| Crystal | Space group | Case | Method | Electron work function [eV] |
|---|---|---|---|---|
| La2RhAl3 | P6_3/mmc | (0001) face, terminated by half a layer of Rh over La | DFT (r2SCAN) | 2.23 |
| ScRh2Si2 | I4/mmm | (100) face, d_slab = 7.9 Å | MGGAC | 4.54 |
| MgPt | P4/mmm | (110) face | DFT (r2SCAN) | 4.09 |
| BiTeSe4 | P-1 | 2D slab, 2-layer slab | r2SCAN+D3(BJ) | 5.83 |
| PdAu | - | (100)-oriented film, film thickness ca. 9 Å, {0001} surface in the underlying hexagonal setting, Ag substitution at the outermost Au positions | DFT (PBEsol) | 5.04 |
| Mn4FeNi5 | C2/m | (100) face, d_slab = 11.5 Å | HSEsol | 3.88 |
| Co7Al3 | C2/m | (31-2) surface | DFT (r2SCAN) | 4.85 |
| Y2Mg17 | R-3m | (0001) face, terminated by Mg over Y2Mg6 | DFT (r2SCAN) | 3.72 |